Simulation summary

crystal	symmetry	system	theory	result
ScGa2AlN4	No. 25	-	r2SCAN+D3(BJ)	lowest optical phonon at the zone centre (negative if imaginary) 143.3 cm⁻¹; mean electronic relative permittivity 5.494; long-wavelength refractive index (mean over directions) 2.344
LaAuAs	No. 194	-	r2SCAN meta-GGA	lowest optical phonon at the zone centre (negative if imaginary) -34.69 cm⁻¹
ZnPd2In	No. 123	-	SevenNet-0 (machine-learned potential)	lowest optical phonon at the zone centre (negative if imaginary) 65.63 cm⁻¹
ZnSbAs	No. 156	same cell size and shape as HgSbAs	PET-OMAD-S (machine-learned potential)	lowest optical phonon at the zone centre (negative if imaginary) 68.53 cm⁻¹
Sr2Ni2Ru2Si3Ge	No. 5	under biaxial strain of +0.75% in the (001) plane	PET-OMat-S (machine-learned potential)	lowest optical phonon at the zone centre (negative if imaginary) 102.5 cm⁻¹
Y6P3TeS2	C2/m	+1.12% shear strain between [100] and [010]	DFT (PBEsol)	lowest optical phonon at the zone centre (negative if imaginary) 93.65 cm⁻¹
LuHfSbO6	No. 149	same cell size and shape as LaHfSbO6	r2SCAN meta-GGA	lowest optical phonon at the zone centre (negative if imaginary) 73.24 cm⁻¹; mean electronic relative permittivity 3.872; long-wavelength refractive index (mean over directions) 1.968; birefringence (extraordinary less ordinary index) -0.144
ScSi2TaO8	No. 82	-	r2SCAN meta-GGA	lowest optical phonon at the zone centre (negative if imaginary) 199.2 cm⁻¹; mean lattice thermal conductivity at 300 K 12.54 W/(m K); lattice thermal conductivity across the c axis at 300 K 14.71 W/(m K); lattice thermal conductivity along the c axis at 300 K 8.212 W/(m K); mean lattice thermal conductivity at 300 K with a single isotope of each element 12.56 W/(m K)
LaNiGe3	No. 107	-	DFT (PBEsol)	lowest optical phonon at the zone centre (negative if imaginary) 106.7 cm⁻¹
RuRh7	No. 225	-	PET-OMAD-S (machine-learned potential)	lowest optical phonon at the zone centre (negative if imaginary) 133.2 cm⁻¹
Sr2Nb2O7	C2/m	-	PET-OMAD-S (machine-learned potential)	lowest optical phonon at the zone centre (negative if imaginary) 90.19 cm⁻¹
Bi2STeI2	No. 156	-	optPBE-vdW	lowest optical phonon at the zone centre (negative if imaginary) 14.63 cm⁻¹
B6P2AsSb3	No. 156	(10-10) in-plane biaxial strain of -2.4%, no out-of-plane cell relaxation	DFT (PBEsol)	lowest optical phonon at the zone centre (negative if imaginary) 62.52 cm⁻¹
C14H22Cl2Cu2N4O2	P-1	at 2 GPa	r2SCAN+D3(BJ)	lowest optical phonon at the zone centre (negative if imaginary) 37.38 cm⁻¹
ZnGeSe2	No. 156	-	rev-vdW-DF2	lowest optical phonon at the zone centre (negative if imaginary) 45.18 cm⁻¹
MgScSi2	No. 123	same cell size and shape as MgScGe2	AM05	lowest optical phonon at the zone centre (negative if imaginary) 122.8 cm⁻¹